Calculated properties

At the r2SCAN+rVV10 level, Sr2ZnSnN (space group P21/m) shows a CIELAB lightness L* of 69, an a* of -3, a CIELAB b* of 5 and a C*_ab of 6.

According to r²SCAN, Sc2Ga2Sn (space group P4/mbm) has a CIELAB lightness L* of 80, an a* of -2, a CIELAB b* of 1 and a C*_ab of 2.

At the r²SCAN level, tetragonal Ir2VSi (space group P4/mmm, tetragonal) shows a CIELAB lightness L* of 77, an a* of -2, a CIELAB b* of 2 and a C*_ab of 3.

According to r²SCAN, tetragonal Y2ZnSi2 (space group P4/mbm, tetragonal) has a CIELAB lightness L* of 75, an a* of -3, a CIELAB b* of -3 and a C*_ab of 4.